First-principles data

* RbMnP (P4/nmm): r2SCAN+rVV10 volume of the conventional unit cell (6 atoms) 144.3 Å³, volume per atom 24.05 Å³